DFT results

Task: estimate the PET-MAD-S 1.6 (machine-learned potential) result for KInSe (#63).
Answer: volume of the conventional unit cell (12 atoms) 377.7 Å³

Task: estimate the MACE-MPA-0+D3(BJ) (machine-learned potential) result for CaLa2MnO6 (R-3).
Answer: unit cell volume (hexagonal axes) 394.1 Å³ and number of formula units Z 3

Task: estimate the DFT-r2SCAN result for LuAlB4 (#55).
Answer: cell volume V 234.2 Å³ and number of formula units Z 4

Q: What does GFN1-xTB (tight binding) give for Si3Ge5 (#38)?
A: The unit-cell volume is 374.5 Å³ and the number of formula units Z is 2.

Task: estimate the DFT-r2SCAN result for Hf2W3Al (#166).
Answer: volume of the unit cell (hexagonal axes, 18 atoms) 320.6 Å³

Q: What does r²SCANh give for VS (P21/m)?
A: The volume of the unit cell is 131.0 Å³, the number of atoms in the cell is 8 and the volume per atom is 16.38 Å³.

Q: What does DFT-PBE give for Sr3(AsO4)2 (R-3m)?
A: The unit-cell volume (hexagonal axes, 39 atoms) is 696.2 Å³.

Task: estimate the TPSS result for Zn4TeSe3 (#215).
Answer: unit cell volume 198.0 Å³ and number of atoms in the cell 8

Task: estimate the rVV10 result for VMo3Te5S3 (#6).
Answer: unit-cell volume 279.9 Å³ and number of formula units Z 1

Q: What does r²SCAN+rVV10 give for C6H2O2Cl4·3H2O (P-1)?
A: The unit-cell volume (46 atoms) is 510.6 Å³.

Task: estimate the DFT-HSE06 result for Al2Te3 (#9).
Answer: unit cell volume (Z = 4) 647.0 Å³

Task: estimate the DFT (LDA) result for In4SnSe4 (Pa-3).
Answer: conventional cell volume 2006 Å³ and number of atoms in the cell 72

Q: What does B3LYP give for gamma-CsPbI3 (Pnma)?
A: The unit cell volume (20 atoms) is 1054 Å³.

Q: What does DFT-PBE give for Ga3AlN4 (#215)?
A: The volume of the unit cell (8 atoms) is 92.66 Å³.

Q: What does PW91 give for CaZn2Cu3 (#65)?
A: The unit cell volume (12 atoms) is 194.2 Å³.

Q: What does DFT-PBEsol give for CoAgCu (#156)?
A: The unit-cell volume is 38.90 Å³, the number of atoms in the cell is 3 and the volume per atom is 12.97 Å³.